Calculated properties

Within PBEsol, Ta3CuAl2 (Pm) is found to have a lowest Γ-point phonon frequency excluding acoustic modes (imaginary reported as negative) of 47.49 cm^-1.
PtRh3 (Pm-3m) was studied in r2SCAN, where its second-order elastic constant C11 equals 426 GPa, its second-order elastic constant C12 equals 208 GPa and its second-order elastic constant C44 equals 170 GPa.
GaY6S4 (Cmcm) was studied in r2SCAN, where its width of the hyperbolic region equals 0.00 eV and its mean imaginary dielectric constant ε₂ due to interband transitions at wavelengths of 800 to 2500 nm equals 30.
Within r2SCAN, Cr4MnZnS8 (F-43m) is found to have a Pugh's ratio B/G of 2.17, a longitudinal sound velocity of 6.18 km s⁻¹, a transverse elastic wave velocity vt of 3.30 km s⁻¹, an average acoustic velocity of 3.69 km s⁻¹, a Debye temperature (ΘD) of 418 K and a minimum lattice thermal conductivity κ_min of 1.0 W/m-K.
Within r2SCAN+U and HSE06, Ba2CrO3F (P4/nmm) is found to have a highest infrared-active longitudinal optical mode frequency of 643 cm^-1.
Ni(001) on Al2O3(100) (β-gallia structure) was studied in r2SCAN+rVV10 with HSE06 band edges, where its electron barrier height equals 2.44 eV. Measurements on Ni on Al2O3 (amorphous) find a Schottky barrier for electrons of 2.9 eV (film, ALD oxide, Ni/Al2O3/Ni diodes, Fowler-Nordheim tunnelling).
Within PBEsol, Hf2InBiO8 (P2) is found to have a bulk modulus B0 of 151 GPa.
NaSrVF6 (P312) was studied in r2SCAN+U, where its electron effective mass mn* (density of states) equals 15 m_e, its effective conduction band density of states (300 K) equals 1.5e+21 per cm³, its energy offset of the next same-spin conduction band equals 2.12 eV, its opposite-spin CB edge relative to the overall CB minimum equals 1.24 eV, its DOS effective mass m*_DOS (holes) equals 23 m_e and its valence band effective density of states Nv at 300 K equals 2.8e+21 per cm³.
Within r2SCAN, Zn4Ba3Ge4 (Immm) is found to have a C_abs/V of a small sphere in water (400–700 nm) of 13 μm²/μm³ and a C_abs/V of a small sphere in water (700–1350 nm) of 4.9 μm²/μm³.
ZrSrO2S (P4mm) was studied in r2SCAN with spin–orbit coupling, where its spin-orbit-induced spin splitting in the valence band equals 0.00 meV and its spin splitting of the conduction band equals 63 meV.
PtCs4P2S8 (P-1) was studied in r2SCAN+rVV10, where its second-order elastic constant C11 equals 31.6 GPa, its second-order elastic constant C12 equals 8.6 GPa, its second-order elastic constant C13 equals 7.9 GPa, its second-order elastic constant C22 equals 29.3 GPa, its second-order elastic constant C23 equals 10.6 GPa and its second-order elastic constant C33 equals 36.3 GPa.
Within r2SCAN, Ag2Ca2Ba (I4/mmm) is found to have a hull distance of 67 meV atom⁻¹, a cohesive energy of 2.57 eV/atom and a D_calc of 4.29 g/cm^3.
Within PBEsol, Al3P2As (I-4m2) (+1.5% isotropic strain within the (001) plane) is found to have a lowest Γ-point phonon frequency excluding acoustic modes (imaginary reported as negative) of 103.9 cm^-1, an average κL at 300 K of 42.27 W/m-K, a phonon thermal conductivity κph in the plane normal to c at 300 K of 48.56 W/m-K and a directionally averaged lattice thermal conductivity at 300 K without isotope scattering of 42.27 W/m-K.
Within r2SCAN+rVV10, Sn3Sb4 (R-3m) is found to have a bulk modulus B0 of 45 GPa.
Within r2SCAN, Ti4CSb (C2/c) is found to have an unscreened plasma frequency of 1.92 eV, a Fermi velocity vF (rms) of 1.82 ×10⁵ m/s, a ρλ of 25.5 ×10⁻¹⁶ Ω m², a min. plasma freq. of 1.67 eV, a maximum plasma energy ħω_p of 2.21 eV and a ρλ product along the best axis of 20.1 ×10⁻¹⁶ Ω m².
PtPdIr (P3m1) was studied in r2SCAN, where its ⟨V_Bader⟩(Ir) equals 15.0 Å3, its ⟨V_Bader⟩(Pd) equals 13.9 Å3 and its ⟨V_Bader⟩(Pt) equals 15.4 Å3.
Within r2SCAN, Al2S3 (R-3c) is found to have an elastic shear modulus of 60 GPa and an elastic modulus of 151 GPa.
ZrHfGe2O8 (I-4m2) (-3% isotropic strain within the (100) plane) was studied in PBEsol, where its E(ε) − E(0) equals 34.22 meV atom⁻¹ and its average in-plane normal stress (+ tensile, − compressive) equals -16.48 GPa.
Within r2SCAN+rVV10, TaMnSe4 (C2/m) is found to have a d ln μ/d ln V of the magnetic moment μ of 0.43 and a bulk modulus B of 30.8 GPa.
Within r2SCAN, Suzuki phase CdNa6Cl8 is found to have a ⟨V_Bader⟩(Na) of 9.2 Å3, a ⟨V_Bader⟩(Cd) of 15.8 Å3 and a ⟨V_Bader⟩(Cl) of 34.6 Å3.
Within r2SCAN, Na3Ho2ErS6 (C2/m) is found to have a formation energy per atom of -2.15 eV/atom.
Bi2Ag5F12 (C2/m) was studied in r2SCAN, where its hull distance equals 78 meV atom⁻¹, its cohesive energy equals 3.28 eV/atom, its D_calc equals 7.21 g/cm^3 and its formation energy with SOC equals -1.663 eV/atom.
Within r2SCAN, Cu3PdTi8 (P4/mmm) is found to have a PDOS(EF) of titanium 3d orbitals per eV per atom of Ti of 0.38, a PDOS(EF) of palladium 4d orbitals per eV per atom of Pd of 0.18 and a PDOS(EF) of copper 3d orbitals per eV per atom of Cu of 0.053.
Within r2SCAN with spin–orbit coupling, Ba2SiP4-oP56 is found to have a spin-orbit-induced spin splitting in the valence band of 0.00 meV, a coefficient α of the SOC-induced valence-band spin splitting of 0.00 eV Å, a spin splitting of the conduction band of 0.00 meV and a CB spin-splitting coefficient α of 0.00 eV Å.